CsH₂N [Cm]
functional: DFT-PBEsol
unit cell volume (Z = 2): 145.4 Å³

NiCuAl₂ [P3m1]
functional: SevenNet-0 (machine-learned potential)
unit cell volume (4 atoms): 54.13 Å³
volume per atom: 13.53 Å³

In₂Ga₂AlP₅ [F222]
functional: PET-OMat-S+D3(BJ) (machine-learned potential)
unit cell volume: 888.2 Å³
number of formula units Z: 4

Ba2NbTiO6 [P4/mmm]
functional: DFT (r2SCAN)
unit cell volume (10 atoms): 133.1 Å³

ZnHfSb₂ [R3m]
functional: PET-OMat-S (machine-learned potential)
cell volume V (hexagonal axes): 388.3 Å³
number of atoms in the cell: 12

RuSi2Al6 [P-62m]
functional: DFT (r2SCAN)
unit cell volume (9 atoms): 142.0 Å³

YPt₂Ag₃ [Imm2]
functional: hybrid DFT (HSE06)
cell volume V (Z = 2): 223.7 Å³

Hg₂Cr₂TaSe₆ [C2/m]
functional: r2SCAN+rVV10
cell volume (Z = 2): 535.9 Å³
volume per atom: 24.36 Å³

RbKMo₂F₆ [I4/mmm]
functional: r2SCAN+U
cell volume: 367.4 Å³
number of formula units Z: 2
volume per atom: 18.37 Å³

ZrNbS4 [P-3m1]
functional: r2SCAN+rVV10
unit cell volume: 127.2 Å³
number of formula units Z: 1

BaNi4Au8 [I4/mmm]
functional: DFT (r2SCAN)
unit cell volume: 444.6 Å³
number of atoms in the cell: 26

WCu4Al3 [P4/mmm]
functional: PET-OMat-S (machine-learned potential)
remark: doubtful: it relaxed to a cell whose proportions differ from the given one's by over 8%
unit cell volume (8 atoms): 106.5 Å³
volume per atom: 13.32 Å³

MnFe₃In₄O₁₂ [P2₁/m]
functional: r2SCAN+U+rVV10
unit-cell volume (Z = 2): 467.6 Å³

BaMo₄O₈ [P-1]
functional: DFT (r2SCAN)
volume of the unit cell (13 atoms): 186.8 Å³

KS [P6₃/mmc]
functional: PET-OMat-S (machine-learned potential)
unit cell volume (8 atoms): 248.4 Å³
volume per atom: 31.05 Å³

ZrTe [Fm-3m]
functional: revTPSS
unit cell volume: 197.5 Å³
number of formula units Z: 4

rock-salt RbCl
functional: DFT-PBEsol
unit cell volume: 279.7 Å³
number of atoms in the cell: 8

Ti₆AlSiC₄ [P-6m2]
functional: DFT-PBE
volume of the conventional unit cell (12 atoms): 149.0 Å³
volume per atom: 12.42 Å³

TbRu2B2 [I4/mmm]
functional: PET-OMat-S (machine-learned potential)
conventional cell volume (Z = 2): 148.7 Å³
volume per atom: 14.87 Å³

Ce₃Ga₂B₁₂ [Cmmm]
functional: DFT (r2SCAN)
cell volume: 411.1 Å³
number of formula units Z: 2

TiNbMoMn [F-43m]
functional: DFT (r2SCAN)
volume of the unit cell (16 atoms): 250.6 Å³

CaAuAg [Imma]
functional: MACE-MPA-0 (machine-learned potential)
volume of the conventional unit cell (12 atoms): 266.6 Å³

YScIn2N4 [C2/m]
functional: DFT-PBEsol
unit cell volume: 202.3 Å³
number of atoms in the cell: 16

BP [P6₃/mmc]
functional: WC
unit cell volume (4 atoms): 40.74 Å³